compound, space group, case, theory, lowest optical phonon at the zone centre (negative if imaginary) [cm⁻¹]
A15 GaV₃, "Pm-3n, no. 223", "(001) biaxial strain, ε = -3%", PBEsol, 77.70
RbNaCd2P2, P4mm, -, r²SCAN+D4, 71.25
Cu₉Au₂Al, "P-3m1, no. 164", -, MACE-MPA-0 (machine-learned potential), 62.76
AlNiCrTi, "F-43m, no. 216", "+2.4% uniaxial deformation along [001], cell otherwise fixed", PBEsol, 202.6